Calculated properties

Calculations on conduction electrons in cubic Ca₃AsN with HSE06 + spin-orbit coupling yield a Seebeck coefficient at 300 K and a carrier concentration of 1e+18 cm⁻³ of -432 μV/K, a Seebeck coefficient at 300 K and a carrier concentration of 1e+19 cm⁻³ of -239 μV/K, a Seebeck coefficient at 300 K and a carrier concentration of 1e+20 cm⁻³ of -82 μV/K and a Seebeck coefficient at 300 K and a carrier concentration of 1e+21 cm⁻³ of -17 μV/K.